Computed values

At the r2SCAN meta-GGA level, orthorhombic LiO$_{2}$ (#61) shows a mean Bader basin volume (Li) of 3.1 Å³ and a mean Bader basin volume (O) of 12.8 Å³.
At the r2SCAN meta-GGA level, orthorhombic GaHfSi (#63) shows a mean Bader basin volume (Hf) of 14.2 Å³, a mean Bader basin volume (Ga) of 17.7 Å³ and a mean Bader basin volume (Si) of 18.7 Å³.
According to r2SCAN meta-GGA, monoclinic Ir$_{4}$Rh$_{2}$Co$_{3}$ (#12) has a mean Bader basin volume (Co) of 10.0 Å³, a mean Bader basin volume (Rh) of 13.6 Å³ and a mean Bader basin volume (Ir) of 15.3 Å³.
At the r2SCAN meta-GGA level, rhombohedral Ta$_{2}$CAs (#160) shows a mean Bader basin volume (Ta) of 12.7 Å³, a mean Bader basin volume (C) of 11.6 Å³ and a mean Bader basin volume (As) of 19.5 Å³.
According to r2SCAN meta-GGA, rhombohedral RuTi$_{3}$Te$_{6}$ (#148) has a mean Bader basin volume (Ti) of 11.2 Å³, a mean Bader basin volume (Ru) of 17.5 Å³ and a mean Bader basin volume (Te) of 32.2 Å³.
At the r2SCAN+rVV10 level, rhombohedral LaTl$_{2}$RbI$_{6}$ (#146) shows a mean Bader basin volume (Rb) of 29.8 Å³, a mean Bader basin volume (Tl) of 34.3 Å³, a mean Bader basin volume (La) of 23.4 Å³ and a mean Bader basin volume (I) of 55.6 Å³.
According to r2SCAN meta-GGA, Cu3Se2Br (Cc) has a mean Bader basin volume (Cu) of 14.7 Å³, a mean Bader basin volume (Se) of 27.0 Å³ and a mean Bader basin volume (Br) of 28.9 Å³.
According to r2SCAN meta-GGA, Sr3ScIn12 (P4/mmm) has a mean Bader basin volume (Sr) of 19.1 Å³, a mean Bader basin volume (Sc) of 14.0 Å³ and a mean Bader basin volume (In) of 29.6 Å³.